Simulation summary

Within HSE06 hybrid DFT, Hg₂Cd₂STe₃ (P3m1) is found to have a conventional cell volume of 263.1 Å³ and a number of formula units Z of 1.